We ran r2SCAN on trigonal RhCuAsO6 (space group No. 163) and found that its convex hull distance ΔE_hull is 101 meV per atom, its cohesive energy is 4.15 eV/atom, its total density of states (TDOS) at EF is 0.23 per eV per atom, its bare Sommerfeld coefficient is 4.77 mJ/(mol K²) and its crystallographic density Dx is 6.23 g/cc.

When monoclinic sodium copper chromium telluride (NaCuCrTe3) (space group No. 11) is calculated with r2SCAN+rVV10, the convex hull distance ΔE_hull is 24 meV per atom, the cohesive energy is 3.26 eV/atom, the total density of states (TDOS) at EF is 0.28 per eV per atom, the bare Sommerfeld coefficient is 4.02 mJ/(mol K²), the crystallographic density Dx is 5.75 g/cc and the E_form (SOC) is -0.502 eV/atom.